Computed values

Task: estimate the r2SCAN result for AlGaSb₂(001) with a HfRh overlayer.
Answer: interface energy E_int 0.19 J/m^2

Task: estimate the r2SCAN result for BaGaGeMg₂ (I4mm).
Answer: absolute value of the nuclear quadrupole coupling constant of magnesium 3.18 MHz, highest NQR transition frequency for Mg 0.936 MHz, electric field gradient V_zz at Ga 0.98 ×10²¹ V/m², electric field gradient asymmetry η at the gallium nucleus 0.00, absolute value of the nuclear quadrupole coupling constant of gallium 4.05 MHz and highest NQR transition frequency for Ga 2.02 MHz

Task: estimate the r2SCAN result for a neutral Au vacancy (V_Au) in Au₂Nb (P6/mmm) (Au-rich conditions).
Answer: E_f (unrelaxed) 1.89 eV and variation of the total magnetic moment 0.0 Bohr magnetons

Task: estimate the r2SCAN result for the 193Ir Mössbauer spectrum of Ni9IrGe2 (P4/mmm).
Answer: Ir isomer shift δ (vs. Ir metal) 0.94 mm/s

Task: estimate the r2SCAN+rVV10 with HSE06 band edges result for the Ba₃TiS₅(001)/Cu₂ZnSnSe₄(001) heterojunction.
Answer: valence band discontinuity ΔE_v (positive if higher in Ba₃TiS₅) -0.163 eV and conduction band discontinuity ΔE_c (positive if higher in Ba₃TiS₅) 1.28 eV

Task: estimate the r2SCAN result for reedmergnerite (BNaO₈Si₃).
Answer: high-frequency edge of the phonon DOS 1251 cm⁻¹, highest longitudinal-optic mode frequency at the Brillouin zone centre 1251 cm⁻¹, mean vibrational frequency 555 cm⁻¹, Debye temperature θ_D from the average phonon frequency 1065 K, widest gap in the phonon density of states 31 cm⁻¹ and zero-point vibrational energy 103.3 meV/atom

Q: What does r2SCAN give for In₂Pt₉Sn (P4/mmm)?
A: The Pt–In nearest-neighbor distance is 2.83 Å, the first-neighbor distance r(Pt–Pt) is 2.84 Å and the Pt–Sn nearest-neighbor distance is 2.84 Å.

Q: What does r2SCAN give for Y2Pt2S7 (Fd-3m)?
A: The Pugh's ductility index (B/G) is 2.14, the longitudinal wave velocity is 5.50 km s⁻¹, the shear wave velocity is 2.95 km s⁻¹, the average speed of sound is 3.29 km s⁻¹, the Debye temperature is 358 K and the minimum lattice thermal conductivity κ_min is 0.85 W m⁻¹ K⁻¹.

Task: estimate the r2SCAN result for Al₂SrTe₄ (Cccm) (remark: without LO-TO splitting).
Answer: highest Γ-point phonon frequency 361 cm⁻¹

Q: What does r2SCAN give for the (10-10) face of Bi₂RhZr₆ (P-62m) (Zr termination above Bi)?
A: The work function Φ is 3.89 eV.

Q: What does LDA give for Hf2SSeTe2 (P3m1)?
A: The DOS within ~0.4 eV of E_F is 0.259 states/eV per atom.

Task: estimate the r2SCAN result for In₂MgO₆Sn (R3) (remark: signs depend on the cell's orientation).
Answer: ionic Pockels tensor component r13^ion -1.35 pm/V, ionic Pockels tensor component r33^ion -1.14 pm/V, ionic Pockels tensor component r11^ion -0.26 pm/V, ionic Pockels tensor component r22^ion -0.17 pm/V, ionic Pockels tensor component r51^ion -0.08 pm/V and ionic Pockels tensor component r41^ion -0.01 pm/V

Task: estimate the HSE06 result for H₂O₆P₂RbV (Cmc2₁).
Answer: max. abs. magnetic moment per V atom (within atomic spheres) 1.57 Bohr magnetons

Q: What does r2SCAN+rVV10 give for CCl₃F₃Si (C2/m)?
A: The electron effective mass along b is 1.4 mₑ, the electron m* at 26° relative to the c axis is 2.4 mₑ and the effective mass of electrons at an angle of 2° to [101] is 14 mₑ.

Task: estimate the HSE06 result for BGa₂Mn₂Y₂ (C2/m) (+0.5% (100) biaxial strain).
Answer: average volume per atom 16.8 Å³ per atom

Task: estimate the r2SCAN result for In₅MgS₈ (F-43m).
Answer: bare intraband plasma frequency ħω_p 2.81 eV, lowest-energy plasmon 1.16 eV, extent of the optically clear region above the plasmon energy 1.90 eV, solar energy absorption of an opaque layer 74 %, luminous transmittance of a 10 nm thick film 92 % and average interband ε₂ between 800 and 2500 nm 0.72

Q: What does HSE06 give for O₁₅P₅Pb₂Rb (Pc)?
A: The calculated min. direct gap is 5.78 eV, the calculated fundamental gap including spin–orbit effects is 5.30 eV and the calculated min. direct gap (incl. SOC) is 5.30 eV.

Q: What does r2SCAN give for FeCo2InC (P4/mmm)?
A: The C11 is 335 GPa, the C12 is 134 GPa, the C13 is 99.0 GPa, the C33 is 378 GPa, the C44 is 62.6 GPa and the C66 is 104 GPa.

Task: estimate the PET-OMAD-S+D3(BJ) (machine-learned potential) result for Al₂Cd₂Se₃Te₂ (P-3m1) (keeping the Mg₂Al₂Se₃Te₂ lattice).
Answer: frequency of the lowest Γ-point optical mode (negative values denote imaginary frequencies) 25.16 cm⁻¹

Q: What does r2SCAN+rVV10 give for melt-quenched amorphous GaGeTe (atomic ratio Ga:Ge:Te = 9:7:84) (remark: a learned potential made the glass)?
A: The material density is 5.56 g/cm3.

Task: estimate the HSE06 result for N₂TeTh₂ (I4/mmm).
Answer: clamped-ion dielectric permittivity ε(∞) 8.14, refractive index 2.85, birefringence δ 0.233, below-bandgap Fresnel reflectance 0.231 and electronic polarisability 18.7 Å³ per formula unit

Task: estimate the r2SCAN+rVV10 with HSE06 band edges result for an interstitial H atom (Hᵢ) in ordered Mg₀.₂₅Cd₀.₇₅Te (Amm2) (at the chemical potential limit most favorable to the defect).
Answer: formation energy with the Fermi level at midgap 2.05 eV

Q: What does rSCAN give for Sr2AuCu (R3m) (remark: doubtful)?
A: The average Fermi velocity is 4.787 10⁵ m/s.

Task: estimate the r2SCAN result for ZrNiZn2 (Cmcm).
Answer: absolute value of the nuclear quadrupole coupling constant of nickel 16.6 MHz, highest NQR transition frequency for Ni 8.41 MHz, electric field gradient V_zz at Zn 3.01 ×10²¹ V/m², electric field gradient asymmetry η at the zinc nucleus 0.76, absolute value of the nuclear quadrupole coupling constant of zinc 8.89 MHz and highest NQR transition frequency for Zn 2.45 MHz

Q: What does r2SCAN give for HP2-S₂Si?
A: The Si root mean square displacement (1D RMSD) at 0 K is 0.051 Å and the S root mean square displacement (1D RMSD) at 0 K is 0.057 Å.

Q: What does r2SCAN give for Au₂BiSi₃ (P-1)?
A: The D_calc is 8.56 g/cm3, the energy relative to the most stable decomposition products is 52 meV/atom, the cohesive energy of the solid is 3.81 eV per atom and the density of states at the Fermi level is 0.16 per eV per atom.

Task: estimate the HISS+SOC result for the (110) face of BiIn₂P (I-42d) (slab thickness = 4.5 Å).
Answer: calculated energy band gap 1.75 eV

Q: What does HSE06 give for Mg6PdO8 (Fm-3m)?
A: The calculated min. direct gap is 4.01 eV and the calculated fundamental gap including spin–orbit effects is 3.90 eV.

Task: estimate the r2SCAN result for LiO₄PbTl (Imma).
Answer: average volume per atom 14.3 Å³ per atom

Task: estimate the r2SCAN result for YRu2Ga2C (P4/mmm).
Answer: density of states at the Fermi level 0.51 per eV per atom

Q: What does r2SCAN give for Co₆Ge₄Sc (P-6m2)?
A: The formation energy from the elements is -0.21 eV per atom.

Task: estimate the MACE-MPA-0 (machine-learned potential) result for CdMgSSe₂Zn (Cc) (-0.75% axial strain in the [010] direction).
Answer: average volume per atom 25.5 Å³ per atom